Simulation summary

PET-OMat-S (machine-learned potential) run on Sr2Ir2InSi (P4mm) finished: volume of the conventional unit cell = 148.3 Å³, number of formula units Z = 1, volume per atom = 24.72 Å³
DFT-r2SCAN run on Li2BeF4 (I-42d) finished: unit-cell volume = 274.4 Å³, number of formula units Z = 4
PET-OMat-S (machine-learned potential) run on La3Y3Al2C2 (Fmmm) finished: conventional cell volume = 1029 Å³, number of atoms in the cell = 40
PET-OMAD-S+D3(BJ) (machine-learned potential) run on In4Te2SeS (P3m1) finished: cell volume (8 atoms) = 232.7 Å³
optPBE-vdW run on Ag3Al (Cmmm) finished: volume of the unit cell (Z = 2) = 139.5 Å³
DFT-PBEsol run on Li2TbAl (Fm-3m) finished: volume of the conventional unit cell (16 atoms) = 295.5 Å³
DFT-PBEsol run on HfCoNi4 (F-43m) finished: unit cell volume = 286.7 Å³, number of atoms in the cell = 24
MACE-MPA-0 (machine-learned potential) run on NbCo4Al5 (P4/mmm) finished: unit cell volume = 125.6 Å³, number of atoms in the cell = 10